Task: estimate the r2SCAN result for monoclinic Ta2CrMn8Al (space group Cm).
Answer: magnitude of the Ta spin magnetic moment with spin-orbit coupling 0.17 μB and magnitude of the Cr spin magnetic moment with spin-orbit coupling 3.13 μB

Q: What does r2SCAN give for monoclinic Ag2Au4Zn3 (space group C2/m)?
A: The shear modulus of elasticity is 25.6 GPa, the Young modulus is 72.0 GPa, the Poisson's ratio ν is 0.40, the crystallographic density Dx is 13.6 g/cm^3, the bulk modulus is 126 GPa and the universal anisotropy index A^U is 4.0.

Q: What does r2SCAN give for orthorhombic ScCu (space group Pnma)?
A: The net spin moment is 0.0 μ_B/atom.

Q: What does OFR2 give for orthorhombic La2AuAg3 (space group Pmm2) (at p = 2 GPa)?
A: The calculated VBM–CBM gap is 0.0 eV.